URb₃Te₄ in P2/c
functional: r²SCAN+rVV10
DOS effective mass md* of the conduction band: 8.3 m_e
effective density of states for electrons at T = 300 K: 6e+20 cm⁻³
separation between the lowest conduction band and the next one of the same spin: 0.00 eV
hole effective mass mp*: 10 m_e
hole DOS effective mass: 8.4 m_e
NV (300 K): 6.1e+20 cm⁻³

Cd₂Ca₃Se₄Te in Cm
functional: DFT (r2SCAN)
average bond length from Ca to its 6 closest atoms: 2.995 Å
average bond length from Cd to its 6 closest atoms: 2.968 Å

Ta₄CO in C2/m
functional: DFT (PBEsol)
lowest zone-centre optic mode frequency (negative when imaginary): 55.45 1/cm

ordered Mg₀.₅Hg₀.₅Se in I4̄2d, temperature: 300, grain: 20, mass of: Hg, mass: 65.4
functional: Boltzmann equation in r²SCAN, with Hg's mass set to 65.4
orientationally averaged lattice thermal conductivity κ_lat with boundary scattering in 20 nm grains and the mass of one element changed (r²SCAN-BTE, T = 300 K): 0.75 W m-1 K-1

Al (111) on top of ZnPdF₆ (011̄2)
functional: r²SCAN+rVV10
remark: this method failed a lab check: work of separation
work of separation: 4.83 J/m2

PuTl₂Cl₆ in C2/m
functional: r²SCAN+rVV10
remark: has imaginary modes
largest imaginary phonon frequency: -16 1/cm
high-frequency edge of the phonon DOS: 304 1/cm

Ba2PdAu in Fm-3m
functional: DFT (r2SCAN)
DOS at the Fermi level: 0.48 per eV per atom

Cu₂PtNi in C2/m
functional: DFT (r2SCAN)
calculated bandgap energy: 0.00 eV